Calculated properties

According to HSE06, Na$_{3}$Np$_{3}$SnS$_{8}$ (R-3m, #166) has a calculated band gap of 0.00 eV.
According to r²SCAN shifted to the HSE06 gap, K$_{2}$PbRh$_{2}$O$_{6}$ (C2/m, #12) has a refractive index at long wavelengths of 2.38, an electronic permittivity of 5.68, a refractive index at 589 nm of 2.66, a birefringence at long wavelengths of 0.597, a birefringence at 589 nm of 0.899 and an onset of direct absorption at 1 per μm of 2.75 eV.